First-principles data

formula & symmetry & functional & remark & result \\
\hline
CoRh6Ag & P4/mmm & PBEsol+DMFT & not the ground state & coefficient of the T-linear term in the electronic heat capacity 63.952 mJ/(mol K²) \\
Y3Te2S & C2/m & r²SCAN+rVV10 & - & hull distance 52 meV atom⁻¹; cohesion energy 5.31 eV atom⁻¹; Fermi-level density of states 0.36 per eV per atom; bare electronic specific heat coefficient γ 5.04 mJ/(mol K²); theoretical density 5.86 g/cm3; formation energy with SOC -1.789 eV atom⁻¹ \\